Calculated properties

## BaSb2F12 (P-1)
r²SCAN+rVV10 and r²SCAN results
frequency of the strongest IR mode: 625 cm-1
maximum IR mode intensity: 515 km/mol
total IR intensity: 2735 km/mol
maximum polar-mode LO frequency ωLO: 722 cm-1

## GaRhO3 (R-3)
r2SCAN results
2p orbital population per O atom (occupied states): 4.9
centroid of the occupied O 2p PDOS (E_VBM = 0): -4.43 eV

## Lu2Sc4SiS5 (C2/m, #12)
r2SCAN results
middle principal plasma frequency normalised by the highest: 0.95
solar absorptance of a flat surface: 46 %
luminous transmittance in daylight (200 nm film): 1 %
plasmonic quality factor −ε1/ε2 at 555 nm: 0.00
optical reflectivity at a wavelength of 555 nm: 21 %
absolute reflectance anisotropy between polarizations at 555 nm: 3 points

## silver(I) dicyanamide (Pnma, #62)
r²SCAN+rVV10 results
energy above hull (E_hull): 423 meV/atom
atomization energy per atom: 5.10 eV atom⁻¹
mass density: 3.51 g/cm³